Within GFN1-xTB (tight binding), 2H-SiC (P63mc) is found to have a conventional cell volume (4 atoms) of 45.27 Å³. Re1 Ta1 W2 (F-43m) was studied in DFT (r2SCAN), where its conventional cell volume (Z = 4) equals 256.9 Å³. Within hybrid DFT (HSE06), Al6 O12 W1 (P-1) is found to have a conventional cell volume of 374.7 Å³, a number of formula units Z of 2 and a volume per atom of 9.860 Å³. Within r2SCAN+rVV10, Ag2 Hg1 Se2 Sn1 Te2 (C2) is found to have a conventional cell volume of 486.2 Å³, a number of formula units Z of 2 and a volume per atom of 30.39 Å³. Al1 In1 P2 (P-4m2) was studied in r2SCAN+rVV10, where its conventional cell volume equals 182.6 Å³, its number of formula units Z equals 2 and its volume per atom equals 22.82 Å³. Al1 C2 Ta1 (P63mc) was studied in DFT (LDA), where its conventional cell volume (Z = 2) equals 100.7 Å³. Ta6NbC7 (R-3m) was studied in SCAN, where its conventional cell volume (hexagonal axes, 42 atoms) equals 462.5 Å³. Within MS2, Al4NPAs2 (P-42m) is found to have a conventional cell volume (Z = 1) of 147.0 Å³.